- tetragonal Pd<sub>5</sub>SnP (P4/mmm, tetragonal): PBEsol + spin-orbit coupling λ<sub>e</sub>-ph 0.32, proportion of the total e-ph coupling strength λ carried by the three lowest-lying branches 37 %, critical temperature for superconductivity 0.00 K, T<sub>c</sub> (anisotropic) 0.00 K, γ (with electron-phonon mass enhancement) 9.0 mJ/(K² mol of formula units), DOS at E<sub>F</sub> summed over both spin channels 0.41 per eV per atom
- cubic KHgF<sub>3</sub>(110) grown on cubic Si(110): r2SCAN+rVV10 work of separation W<sub>sep</sub> 2.81 J m⁻², shortest interatomic distance across the interface 1.63 Å, interfacial dipole 0.00918 eV
- gamma-Ge3N4 (Fd-3m), Si on N's site: HSE06 (remark: further charges may be stable) (+3/+1) charge transition level above the VBM 1.64 eV, (+3/+1) charge transition level below the CBM 1.80 eV, (+1/0) charge transition level above the VBM 2.94 eV, (+1/0) charge transition level below the CBM 0.50 eV, (0/−1) charge transition level above the VBM 3.13 eV, (0/−1) charge transition level below the CBM 0.31 eV
- Al10Si2O19 (Pm), electrons: HSE06 + spin-orbit coupling thermopower at 600 K for a doping level of 1e+18 cm⁻³ -516 uV/K, thermopower at 600 K for a doping level of 1e+19 cm⁻³ -319 uV/K, thermopower at 600 K for a doping level of 1e+20 cm⁻³ -134 uV/K
- tetragonal CdZn<sub>3</sub>S<sub>4</sub> (P-4m2, tetragonal): r²SCAN ρ 4.337 g/cc, mean NN distance 2.365 Å, a-axis length 3.878 Å, cell parameter along the c axis 11.12 Å, mean distance between the sulfur site and the 4 closest atoms 2.388 Å
- Ca5(BO3)3F (Cm), Li on Ca's site, site 4b at 0.23 0.18 0.64: HSE06 (remark: further charges may be stable) (0/−1) charge transition level above the VBM 0.80 eV, (0/−1) charge transition level below the CBM 5.24 eV
- orthorhombic Ba<sub>2</sub>Sn (Pnma, orthorhombic), electrons: r2SCAN + spin-orbit coupling (remark: The undoped crystal's own electrons and holes change the coefficient by 10 μV/K or more up to 10¹⁹ per cm³ at 600 K and up to 10¹⁹ at 900 K, and the second set's often at heavier doping and lower temperature too. Those values hang on the gap, and on giving electrons and holes the same relaxation time. r2SCAN usually makes a gap too narrow. HSE06 gives these bands a gap of 0.38 eV) thermopower at 300 K for a doping level of 1e+18 cm⁻³ -342 uV/K, thermopower at 300 K for a doping level of 1e+19 cm⁻³ -165 uV/K, thermopower at 300 K for a doping level of 1e+20 cm⁻³ -55 uV/K
- cubic RuCuAl<sub>6</sub> (Fm-3m, cubic): PBEsol volume per atom 14.3 Å³ per atom
- monoclinic GdCo<sub>3</sub>O<sub>6</sub> (C2/m, monoclinic): r2SCAN+U volume per atom 11.0 Å³ per atom
- tetragonal Ce<sub>2</sub>SnO<sub>2</sub> (I4/mmm, tetragonal): r²SCAN total DOS at the Fermi energy calculated with SOC 0.47 per eV per atom
- rhombohedral Ba<sub>2</sub>NBr (R-3m, rhombohedral): r2SCAN and r2SCAN+rVV10 wavenumber of the highest-lying longitudinal polar phonon 411 cm⁻¹
- α-SrSiO<sub>3</sub>: r²SCAN direction-averaged coefficient of linear thermal expansion (CLTE) at 300 K 10.5 ppm/K, average linear thermal expansion coefficient between 300 and 1000 K 11.7 ppm/K, full-QHA average linear expansion coefficient α at 300 K 11.1 ppm/K, average Gruneisen parameter at 300 K 1.23, thermal pressure coefficient at 300 K 2.4 MPa/K, zero-point volume expansion 0.72 % of volume